triclinic Mn4F11 (P1) / r2SCAN+U / volume 14.3 Å3/atom
tetragonal Zr2NbAu (P42/mmc) / r²SCAN / volume 19.7 Å3/atom